Compound  Symmetry  Method  Volume of the conventional unit cell [Å³]  Number of formula units Z
BaSrZrTiO6  P4mm  GGA-PBEsol  132.7  1